DFT results

When TbNi4As2 (P42/mnm) is calculated with r²SCAN, the mean Bader effective charge QB of Tb is 1.60 e, the mean Bader effective charge QB of Ni is -0.04 e and the mean Bader effective charge QB of As is -0.71 e.
When LaCr4N4 (I4/m) is calculated with r²SCAN, the mean Bader effective charge QB of La is 1.74 e, the mean Bader effective charge QB of Cr is 1.16 e and the mean Bader effective charge QB of N is -1.59 e.